Simulation summary

BEEF-vdW predicts that Cu4YBa2O8 (Cmmm, no. 65) has a unit cell volume (Z = 2) of 423.9 Å³.
HSE06 predicts that AlNiP (P-6m2) has a unit cell volume (3 atoms) of 39.67 Å³ and a volume per atom of 13.22 Å³.